First-principles data

Na2BiAcF8 in Pmmm was studied in r2SCAN shifted to the HSE06 gap, where its refractive index at 589 nm (along a) equals 1.59, its refractive index at 589 nm (along b) equals 1.57 and its refractive index at 589 nm (along c) equals 1.59.